| crystal | space group | functional | remark | result |
|---|---|---|---|---|
| RbSc$_{13}$Ti$_6$S$_{32}$ | P2/m, No. 10 | PBEsol | - | total spin moment per formula unit 0.00 μB |
| fresnoite-type Ba$_2$VSi$_2$O$_8$ | - | r2SCAN | the magnetic order is undecided | magnetic moment 0.00 μB per formula unit |
| Cu$_2$O$_2$S | I-4, No. 82 | r2SCAN+D4 | - | magnetic moment per formula unit 0.00 μB |
| Na$_{13}$Y$_3$C$_2$P$_2$ | P4/mmm, No. 123 | r2SCAN | - | net moment per formula unit 0.00 μB |